{"compound": "ReMoO6", "space_group": "Amm2", "method": "rVV10", "cell volume V [Å³]": 202.0, "number of atoms in the cell": 16}
{"compound": "Ta6CN5", "space_group": "P-31m, No. 162", "method": "DFT (PBEsol)", "cell volume V [Å³]": 125.9, "number of formula units Z": 1}
{"compound": "CoCu4In", "space_group": "F-43m, No. 216", "method": "DFT-LDA", "remark": "not the ground state", "cell volume V (24 atoms) [Å³]": 295.4}
{"compound": "Hg4STe3", "space_group": "C2/m, No. 12", "method": "hybrid DFT (HSE06)", "cell volume V [Å³]": 424.0, "number of formula units Z": 2}
{"compound": "hcp Zn", "space_group": "P63/mmc", "method": "PET-MAD-S 1.6 (machine-learned potential)", "remark": "doubtful: it relaxed to a cell whose proportions differ from the given one's by over 8%", "cell volume V (2 atoms) [Å³]": 30.21, "volume per atom [Å³]": 15.10}
{"compound": "AgCdGaSe3", "space_group": "C2221", "method": "DFT (r2SCAN)", "cell volume V (24 atoms) [Å³]": 626.9, "volume per atom [Å³]": 26.12}
{"compound": "Hf4CuC2S", "space_group": "P-6m2, No. 187", "method": "DFT (PBEsol)", "cell volume V (Z = 1) [Å³]": 118.3, "volume per atom [Å³]": 14.78}
{"compound": "Pd", "space_group": "Fm-3m", "method": "DFT (PBEsol)", "cell volume V (4 atoms) [Å³]": 58.17, "volume per atom [Å³]": 14.54}